{"compound": "tetragonal Ba4Hf3O10", "space_group": "I4/mmm", "system": "Ba-on-Hf antisite defect, site multiplicity 4, Wyckoff letter e, coordinates 0 0 0.14", "method": "r²SCAN with HSE06 band edges", "remark": "further charges may be stable", "E_ZPL (electron capture, initial charge 0) [eV]": 3.22, "classical electron capture barrier ΔE_b (initial charge 0) [eV]": 0.00}
{"compound": "triclinic ordered Ga1.75Al0.25O3", "space_group": "P-1", "system": "N dopant on an O site, on the 2i (0.29, 0.06, 0.28) site", "method": "r²SCAN with HSE06 band edges", "E_ZPL (electron capture, initial charge 0) [eV]": 2.52, "relaxation energy for electron capture in charge state 0 [eV]": 1.23, "average phonon energy for electron capture in charge state 0 [meV]": 62, "Huang–Rhys factor S (lower bound, electron capture, q = 0)": 19.8, "classical electron capture barrier ΔE_b (initial charge 0) [eV]": 0.34, "peak emission energy E_em for electron capture at charge 0 (if radiative) [eV]": 1.29}
{"compound": "CaGeO3 wollastonite", "space_group": "P-1", "system": "Sb on Ge's site, site 2i at 0.23 0.11 0.32", "method": "r²SCAN with HSE06 band edges", "zero-phonon transition energy for hole capture by the q = 0 defect [eV]": 3.05, "Franck–Condon relaxation energy on hole trapping by the 0 charge state [eV]": 1.71, "average phonon energy for hole capture in charge state 0 [meV]": 47, "Huang–Rhys factor (lower bound) for hole capture in the 0 charge state": 36.1, "peak photon energy emitted if hole capture by the 0 charge state is radiative [eV]": 1.34}
{"compound": "Sr7Hf(BO3)6", "space_group": "R-3", "system": "Hf vacancy", "method": "r²SCAN with HSE06 band edges", "remark": "further charges may be stable", "E_ZPL (electron capture, initial charge -3) [eV]": 3.19, "relaxation energy for electron capture in charge state -3 [eV]": 1.50, "average phonon energy for electron capture in charge state -3 [meV]": 76, "classical electron capture barrier ΔE_b (initial charge -3) [eV]": 0.48, "peak emission energy E_em for electron capture at charge -3 (if radiative) [eV]": 1.69, "emission linewidth at 300 K for electron capture by the -3 charge state [eV]": 0.84}
{"compound": "rhombohedral ordered Mg0.5Cd0.5O", "space_group": "R-3m", "system": "Mn dopant on a Mg site", "method": "r²SCAN with HSE06 band edges", "zero-phonon transition energy for hole capture by the q = +1 defect [eV]": 2.10, "Franck–Condon relaxation energy on hole trapping by the +1 charge state [eV]": 1.07, "average phonon energy for hole capture in charge state +1 [meV]": 48, "Huang–Rhys factor (lower bound) for hole capture in the +1 charge state": 22.4, "classical hole capture barrier (q = +1) [eV]": 0.24, "peak photon energy emitted if hole capture by the +1 charge state is radiative [eV]": 1.02}
{"compound": "takedaite (tricalcium diborate)", "system": "F dopant on an O site", "method": "r²SCAN with HSE06 band edges", "remark": "further charges may be stable", "zero-phonon transition energy for hole capture by the q = -1 defect [eV]": 4.03, "Franck–Condon relaxation energy on hole trapping by the -1 charge state [eV]": 1.86, "average phonon energy for hole capture in charge state -1 [meV]": 95, "Huang–Rhys factor (lower bound) for hole capture in the -1 charge state": 19.6, "classical hole capture barrier (q = -1) [eV]": 0.63, "peak photon energy emitted if hole capture by the -1 charge state is radiative [eV]": 2.17}
{"compound": "tetragonal ordered Mg0.8Cd0.2S", "space_group": "I-4m2", "system": "N dopant on a S site, Wyckoff position 4f (0, 0.5, 0.65)", "method": "r²SCAN with HSE06 band edges", "remark": "further charges may be stable", "E_ZPL (electron capture, initial charge 0) [eV]": 2.66, "relaxation energy for electron capture in charge state 0 [eV]": 0.79, "average phonon energy for electron capture in charge state 0 [meV]": 41, "Huang–Rhys factor S (lower bound, electron capture, q = 0)": 19.1, "classical electron capture barrier ΔE_b (initial charge 0) [eV]": 1.10, "peak emission energy E_em for electron capture at charge 0 (if radiative) [eV]": 1.87}
{"compound": "tetragonal zirconium oxide (ZrO2)", "space_group": "P4_2/nmc", "system": "Na interstitial", "method": "r²SCAN with HSE06 band edges", "remark": "further charges may be stable", "zero-phonon transition energy for hole capture by the q = 0 defect [eV]": 5.24, "average phonon energy for hole capture in charge state 0 [meV]": 71, "peak photon energy emitted if hole capture by the 0 charge state is radiative [eV]": 4.57}
{"compound": "hexagonal gallium sesquisulfide", "system": "Zn dopant on a Ga site, Wyckoff position 6a (0.01, 0.33, 0)", "method": "r²SCAN with HSE06 band edges", "remark": "further charges may be stable", "E_ZPL (electron capture, initial charge 0) [eV]": 2.13, "relaxation energy for electron capture in charge state 0 [eV]": 0.42, "average phonon energy for electron capture in charge state 0 [meV]": 33, "Huang–Rhys factor S (lower bound, electron capture, q = 0)": 12.5, "classical electron capture barrier ΔE_b (initial charge 0) [eV]": 1.77, "peak emission energy E_em for electron capture at charge 0 (if radiative) [eV]": 1.72}
{"compound": "C16H15NO3S2", "space_group": "P-1", "system": "O vacancy, site 2i at 0.31 0.59 0.28", "method": "r²SCAN+rVV10 with HSE06 band edges", "zero-phonon transition energy for hole capture by the q = -1 defect [eV]": 2.87, "Franck–Condon relaxation energy on hole trapping by the -1 charge state [eV]": 1.26, "average phonon energy for hole capture in charge state -1 [meV]": 41, "Huang–Rhys factor (lower bound) for hole capture in the -1 charge state": 30.5, "classical hole capture barrier (q = -1) [eV]": 0.52, "peak photon energy emitted if hole capture by the -1 charge state is radiative [eV]": 1.61}
{"compound": "cubic Sc2O3", "space_group": "Ia-3", "system": "H on O's site", "method": "r²SCAN with HSE06 band edges", "zero-phonon transition energy for hole capture by the q = 0 defect [eV]": 4.91, "average phonon energy for hole capture in charge state 0 [meV]": 66, "peak photon energy emitted if hole capture by the 0 charge state is radiative [eV]": 4.17}
{"compound": "triclinic C16H13ClO2S", "space_group": "P-1", "system": "F dopant on an O site, on the 2i (0.31, 0.68, 0.3) site", "method": "r²SCAN+rVV10 with HSE06 band edges", "E_ZPL (electron capture, initial charge 0) [eV]": 1.80, "relaxation energy for electron capture in charge state 0 [eV]": 1.35, "average phonon energy for electron capture in charge state 0 [meV]": 47, "classical electron capture barrier ΔE_b (initial charge 0) [eV]": 0.04}